| Formula | Symmetry | Case | Method | Remark | Result |
|---|---|---|---|---|---|
| PrOBr | #129 | at a temperature of 600 K | r2SCAN+rVV10 | - | median phonon group velocity (heat-carrying modes, minimum-κ direction) 1.2 km/s; median lifetime of heat-carrying phonons along the direction of lowest thermal conductivity 3.6 ps |
| MoBa3O6 | #12 | +2% (010) biaxial strain | r2SCAN+D3(BJ) | - | lowest optical-branch frequency at the BZ center (negative for an imaginary mode) 67.79 cm-1; direction-averaged optical dielectric constant 4.453; long-wavelength index of refraction (isotropic average) 2.110 |
| MnI3 | #12 | - | r2SCAN+U+rVV10 | - | E_f -0.5 eV atom⁻¹ |
| CaSc2S4 | Pnma | Li on Ca's site | r2SCAN with HSE06 band edges | further charges may be stable | trap level E_t − E_v (-/0) 0.04 eV; trap depth E_c − E_t (-/0) 2.23 eV |
| NiNaRb2Cl6 | #164 | - | r2SCAN+U+rVV10 | - | E_f -1.6 eV atom⁻¹ |
| MoTiSi2 | #31 | - | HSE06 | - | calculated band gap 0.0 eV |
| Co2MnAl(111)/yttrium orthosilicate (10-1) | - | - | r2SCAN+rVV10 | - | shortest interatomic distance across the interface 1.91 Å; interface dipole 0.472 eV |
| ZnCd2Se2S | #36 | - | the study of doping limits (r2SCAN+rVV10, against HSE06's band edges) | - | n-type Fermi-level pinning position below the conduction band edge -0.545 eV; p-type pinning energy relative to the VBM -0.27 eV |